{"formula": "B2 HfRu", "sg": "Pm-3m, No. 221", "xc": "r²SCAN", "shear modulus μ [GPa]": 109, "tensile modulus [GPa]": 278, "lateral contraction ratio ν": 0.28, "density [g/cm^3]": 13.8, "bulk modulus [GPa]": 209, "elastic anisotropy index Aᵁ": 0.35}
{"formula": "Ga1 Hg1 In1 Te4", "sg": "I-4, No. 82", "xc": "r2SCAN+rVV10", "Pugh ratio (K/G)": 1.84, "longitudinal wave velocity [km/s]": 2.93, "vt [km/s]": 1.65, "average sound speed v_avg [km/s]": 1.83, "Debye temperature θD [K]": 170, "minimum lattice contribution to the thermal conductivity [W/(m K)]": 0.33}
{"formula": "Cd2 Co1 Ni1", "sg": "P4/mmm, No. 123", "xc": "r²SCAN", "density [g/cm^3]": 9.798, "mean nearest-neighbor separation [Å]": 2.662, "a-axis lattice constant [Å]": 4.310, "cell parameter along the c axis [Å]": 3.124, "mean distance d_avg of the 8 nearest atoms from the Cd site [Å]": 2.662}
{"formula": "ZnCr5S8", "sg": "I-4m2", "case": "at 300 K", "xc": "r²SCAN", "lattice contribution to the thermal conductivity [W/(m K)]": 12, "lattice thermal conductivity without isotope scattering [W/(m K)]": 12, "lattice thermal conductivity at a grain size of 100 nm [W/(m K)]": 5.6, "thermal diffusivity of the lattice [mm²/s]": 6.0, "isochoric volumetric heat capacity [MJ/(m³ K)]": 2.03, "anharmonic phonon line width in % of frequency (heat-capacity-weighted average)": 0.70}